Computed values

With PBEsol+DMFT, we obtain for ordered Mg0.5Zn1.5Ni (P6/mmm) a linear specific heat coefficient γ of 3.357 mJ/(mol K²).
Calculations on Mo3AlGa2Sb3 (Fmm2) (-2.4% biaxial strain in (100), no Poisson relaxation) with PBEsol+DMFT yield a linear specific heat coefficient γ of 2.619 mJ/(mol K²).
With PBEsol+DMFT, we obtain for the (100) surface of ScCoFeGe2 (I-4m2) (3.9 Å film) a linear specific heat coefficient γ of 46.590 mJ/(mol K²).
With PBEsol+DMFT, we obtain for Ti4ZrC4 (I4/m) a linear specific heat coefficient γ of 5.706 mJ/(mol K²).
With PBEsol+DMFT, we obtain for the (111) surface of RhNi3 (Pm-3m) (6.2 Å thick film) a linear specific heat coefficient γ of 55.24 mJ/(mol K²).
Calculations on Ir4Ni (C2/m) (at 8 GPa) with PBEsol+DMFT yield a linear specific heat coefficient γ of 14.570 mJ/(mol K²).
Calculations on CsCl-type CoSi ([001] axis strained uniaxially by +1.6%) with PBEsol+DMFT yield a linear specific heat coefficient γ of 7.086 mJ/(mol K²). Measurements on unstrained CoSi (P213) find a Sommerfeld coefficient of 1.3 mJ/(mol K²).
With PBEsol+DMFT, we obtain for the (001) surface of NiZnAs (P4/nmm) (5.5 Å thick film) a linear specific heat coefficient γ of 6.909 mJ/(mol K²).
Calculations on NbRu (Pmmn) with PBEsol+DMFT yield a linear specific heat coefficient γ of 7.356 mJ/(mol K²).
Calculations on Ni4HgSb (C2/m) with PBEsol+DMFT yield a linear specific heat coefficient γ of 15.030 mJ/(mol K²).
Calculations on Co3IrAl2Ga2 (Pmmm) with PBEsol+DMFT yield a linear specific heat coefficient γ of 13.760 mJ/(mol K²).
Calculations on CoNi (R-3m) with PBEsol+DMFT yield a linear specific heat coefficient γ of 31.46 mJ/(mol K²).